- Cd$_2$SrP$_2$ in P$\bar{3}$m1: r2SCAN density 5.18 g/cm³, energy above competing phases -92 meV/atom, cohesive energy 2.89 eV/atom